First-principles data

Task: estimate the vdW-DF-cx result for PtCo2Pd (P4mm).
Answer: net moment 1.01 μB per atom

Task: estimate the ensemble Monte Carlo (on r²SCAN's valleys corrected by HSE06) result for Ca2HgSe3 (Cc).
Answer: maximum drift velocity of electrons 1.02 10⁷ cm/s, field at which electrons reach 90% of their maximum velocity 77 kV/cm, electron mobility along the field by Monte Carlo 150 cm²/(V s), mean energy of electrons at 100 kV/cm 0.176 eV, mean velocity of electrons over their first 50 nm at 100 kV/cm 1.06 10⁷ cm/s and drift velocity of electrons at 100 kV/cm 1.02 10⁷ cm/s

Q: What does r2SCAN give for Sr2In3Al (Cm)?
A: The mean Bader charge (Sr) is 1.32 e, the mean Bader charge (In) is -0.86 e and the mean Bader charge (Al) is -0.06 e.

Task: estimate the r²SCAN+U+rVV10 result for Cs2FeCl5 (P21/c).
Answer: electrons per atom (filled shells, Cs 5p) 6.0, band centre from the valence band top (filled shells, Cs 5p) -6.39 eV, electrons per atom (filled shells, Fe 3d) 5.8, band centre from the valence band top (filled shells, Fe 3d) -6.11 eV, electrons per atom (filled shells, Cl 3p) 5.6 and band centre from the valence band top (filled shells, Cl 3p) -1.92 eV